At the r²SCAN level, Mg2PdAu4 (I4/mmm) shows a calculated band-gap energy of 0.00 eV.
According to HSE06, La2MgZnTe5 (Cmc2_1) has a calculated band-gap energy of 1.37 eV.
At the optB86b-vdW level, Rh3Al3Si (R-3m) shows a calculated band-gap energy of 0.00 eV.
At the HSE06 level, CdNi(SO4)2 (P-3m1) shows a calculated band-gap energy of 5.16 eV.